Simulation summary

CsGa3S5 [P21/c] / r2SCAN+rVV10 shifted to the HSE06 gap / long-wavelength refractive index: 2.13 / ion-clamped dielectric constant: 4.56 / real refractive index (589 nm): 2.21 / long-wavelength Δn: 0.056 / 589 nm birefringence: 0.060 / Abbe coefficient: 21
Sb2Se3 (diantimony triselenide) [No. 12] / r2SCAN+rVV10 / percent change in lattice parameter a per 1% change in volume: 0.48 / Δb/b (%) per 1% ΔV/V: 0.12 / % change in c per 1% change in cell volume: 0.37
MgZrNiIr [No. 216] / DFT (r2SCAN) / mean Bader atomic volume of magnesium: 5.2 Å3 / mean Bader atomic volume of zirconium: 13.0 Å3 / mean Bader atomic volume of nickel: 17.3 Å3 / mean Bader atomic volume of iridium: 27.6 Å3
2H-moly disulfide, point defect H_S / r2SCAN+rVV10 with HSE06 band edges / donor level (+/0) above Ev: 0.28 eV / donor level (+/0) below Ec: 1.19 eV / acceptor level (0/−) above Ev: 0.84 eV / acceptor level (0/−) below Ec: 0.64 eV
RbPb2Ta3O10 [No. 123] / r2SCAN shifted to the HSE06 gap / lowest photon energy with direct absorption coefficient α_dir ≥ 1 μm⁻¹: 4.82 eV / calculated absorption threshold measured from the band-gap energy: 1.68 eV / lowest photon energy with direct absorption coefficient α_dir ≥ 10 μm⁻¹: 4.96 eV / direct absorption coefficient at 589 nm: 0.00 per μm / η_max of an ideal 0.5 μm thick solar cell (direct transitions only): 0.0 %
Cu2Bi2O2SSe [No. 99], freestanding sheet, number of layers: 3 / rVV10 / energy of cleavage: 2.12 J/m²
CdReO4Br [No. 12] / DFT (r2SCAN) / E_hull: 10 meV per atom / E_coh: 4.61 eV per atom / volumetric mass density: 4.88 g/cm^3 / DFT+SOC formation energy: -1.552 eV per atom
Y4Cr2NbSbO14 [No. 12] / a learned potential, at 300 K with vibrations, on a structure that the potential relaxed and DFT didn't / volume at 300 K from a machine-learned potential including vibrational effects: 11.98 Å³ per atom